Calculated properties

Ba0.8Ga0.2O0.94N0.1/GaN by r²SCAN with hybrid band edges (remark: a learned potential made the glass; this method failed a lab check: barrier for electrons) => electron barrier height 0.247 eV
trigonal PtSe2 (0001)/tetragonal BaWO4 (101) contact by r²SCAN+rVV10 with HSE06 band edges (remark: this method failed a lab check: a barrier's change between two metals on one substrate) => n-type SBH 4.08 eV, p-type SBH 2.14 eV
NbS2 contact to single-layer Sb2Te3 by r²SCAN+rVV10 with HSE06 band edges (remark: this method failed a lab check: a barrier's change between two contacts, against spectra) => n-type SBH 0.572 eV, p-type SBH 0.162 eV
tetragonal TiAl (110)/tetragonal Sr3Ti2O7 (001) contact by r²SCAN+rVV10 with HSE06 band edges (remark: this method failed a lab check: a barrier's change between two metals on one substrate) => n-type SBH 0.0459 eV, p-type SBH 3.41 eV
TiSi2/O-terminated diamond (100) by r²SCAN with HSE06 band edges (remark: this method failed its lab check) => n-type SBH 3.05 eV, p-type SBH 2.25 eV
Rh (111) in contact with SrHfO3 (001) by r²SCAN+rVV10 with HSE06 band edges => n-type SBH 2.30 eV
hexagonal Pt2B (0001)/cubic MgS (100) contact by r²SCAN+rVV10 with HSE06 band edges (remark: this method failed a lab check: a barrier's change between two metals on one substrate) => n-type SBH 1.08 eV, p-type SBH 2.76 eV
amorphous La0.6Zr0.4O1.7 on Si by r²SCAN with hybrid band edges (remark: a learned potential made the glass; this method failed its lab check) => electron barrier height 1.835 eV, hole barrier height 2.598 eV
Ca0.7Al0.3O0.84N0.21/GaN by r²SCAN with hybrid band edges (remark: a learned potential made the glass; this method failed a lab check: barrier for electrons) => electron barrier height 1.209 eV
hexagonal Tb (0001)/cubic GeTe (111) contact by r²SCAN+rVV10 with HSE06 band edges (remark: this method failed a lab check: a barrier's change between two metals on one substrate; 4f levels left out) => n-type SBH 0.15 eV, p-type SBH 0.13 eV
PtSi/CdSe (10-10) by r²SCAN with HSE06 band edges (remark: this method failed a lab check: a barrier's change between two contacts on one III–V crystal; this method failed a lab check: a barrier's change between two nitrides or other such compounds on Si or Ge) => n-type SBH 0.26 eV, p-type SBH 1.16 eV
ErPt2 on GaN(0001) by r²SCAN with HSE06 band edges (remark: this method failed its lab check; 4f levels left out) => n-type SBH 1.38 eV, p-type SBH 1.77 eV
Fm-3m Cu(100) on Fm-3m NaI(100) by r²SCAN+rVV10 with HSE06 band edges (remark: this method failed a lab check: a barrier's change between two metals on one substrate) => n-type SBH 1.72 eV, p-type SBH 2.75 eV
TiN (001) in contact with Y2Si2O7 (110) by r²SCAN+rVV10 with HSE06 band edges => n-type SBH 1.82 eV
MgGa2/GaN (000-1) by r²SCAN with HSE06 band edges (remark: this method failed its lab check) => n-type SBH 0.43 eV, p-type SBH 2.72 eV
La substituting for Ni at the NiGe(101)/Ge(111) interface, 1.79 × 10¹⁴ atoms per square centimeter by HSE (remark: another sort of site lies lower; a lone dopant may differ; an idealized interface; the same calculation in r2SCAN failed its lab check) => n-type SBH 0.51 eV, φB,p 0.24 eV
P42/mnm IrO2(110) on P42/mnm GeO2(100) by r²SCAN+rVV10 with HSE06 band edges (remark: this method failed a lab check: a barrier's change between two metals on one substrate) => n-type SBH 1.06 eV, p-type SBH 2.69 eV
tetragonal WSi2 (110)/rhombohedral BaTiO3 (11-20) contact by r²SCAN+rVV10 with HSE06 band edges (remark: this method failed a lab check: a barrier's change between two metals on one substrate) => n-type SBH 0.26 eV, p-type SBH 3.41 eV
Mo3Si/InGaAs2 (001) by r²SCAN with HSE06 band edges (remark: this method failed a lab check: a barrier's change between two contacts on one III–V crystal; this method failed a lab check: a barrier's change between two nitrides or other such compounds on Si or Ge) => n-type SBH -0.0460 eV, p-type SBH 0.565 eV
Fd-3m LuIr2(111) on Cmce Ba5Sb4(201) by r²SCAN+rVV10 with HSE06 band edges (remark: this method failed a lab check: a barrier's change between two metals on one substrate) => n-type SBH 0.170 eV, p-type SBH 0.543 eV
HfB2 on β-Ga2O3(001) by r²SCAN with HSE06 band edges (remark: this method failed its lab check) => n-type SBH 0.45 eV, p-type SBH 3.74 eV
Au (110) contact to single-layer GaSe by r²SCAN+rVV10 with HSE06 band edges (remark: this method failed a lab check: a barrier's change between two contacts, against spectra) => n-type SBH 0.809 eV, p-type SBH 2.179 eV
cubic PrB6 (111)/trigonal AlPO4 (0001) contact by r²SCAN+rVV10 with HSE06 band edges (remark: this method failed a lab check: a barrier's change between two metals on one substrate; 4f levels left out) => n-type SBH 2.72 eV, p-type SBH 5.12 eV
ZrRu/Si (110) by r²SCAN with HSE06 band edges (remark: this method failed its lab check) => n-type SBH 0.51 eV, p-type SBH 0.61 eV
ZrZn2 on ZnO(0001) by r²SCAN with HSE06 band edges (remark: this method failed its lab check) => n-type SBH -1.11 eV, p-type SBH 3.61 eV
CoSn2/SiGe (110) by r²SCAN with HSE06 band edges (remark: this method failed its lab check) => n-type SBH 0.70 eV, p-type SBH 0.33 eV
Ga0.9Hf0.1O1.55/GaN by r²SCAN with hybrid band edges (remark: a learned potential made the glass; this method failed a lab check: barrier for electrons) => electron barrier height 0.558 eV
rhombohedral Y2C (0001)/cubic Cs2SnCl6 (111) contact by r²SCAN+rVV10 with HSE06 band edges (remark: this method failed a lab check: a barrier's change between two metals on one substrate) => n-type SBH -0.43 eV, p-type SBH 4.35 eV
cubic TiRu (100)/tetragonal BaZrN2 (001) contact by r²SCAN+rVV10 with HSE06 band edges (remark: this method failed a lab check: a barrier's change between two metals on one substrate) => n-type SBH -0.23 eV, p-type SBH 2.21 eV
WSi2/Si (111), with Ge segregation by r²SCAN with HSE06 band edges (remark: this method failed its lab check) => n-type SBH 0.56 eV, p-type SBH 0.56 eV
RhTe2 contact to single-layer MoSi2N4 by r²SCAN+rVV10 with HSE06 band edges (remark: this method failed a lab check: a barrier's change between two contacts, against spectra) => n-type SBH 1.43 eV, p-type SBH 0.948 eV
ScSi/AlGaN2 (000-1) by r²SCAN with HSE06 band edges (remark: this method failed its lab check) => n-type SBH 1.40 eV, p-type SBH 2.78 eV